Calculated properties

formula; space group; method; result
CsVPS5; P-1; r²SCAN+rVV10; "nearest-neighbour bond length d(P–S) 1.98 Å; nearest-neighbour bond length d(V–S) 2.24 Å; nearest-neighbour bond length d(Cs–S) 3.46 Å"
PdCu2; I4/mmm; DFT-r2SCAN; "smallest copper–copper separation d_min 2.45 Å; nearest-neighbour bond length d(Pd–Cu) 2.59 Å"
YNaCs₂Br₆; P2₁/c; r²SCAN+rVV10; "nearest-neighbour bond length d(Y–Br) 2.77 Å; nearest-neighbour bond length d(Na–Br) 2.85 Å; nearest-neighbour bond length d(Cs–Br) 3.76 Å"
AmS2I2; P-1; r²SCAN+rVV10; "smallest sulfur–sulfur separation d_min 2.01 Å; nearest-neighbour bond length d(Am–S) 2.82 Å; nearest-neighbour bond length d(Am–I) 3.11 Å"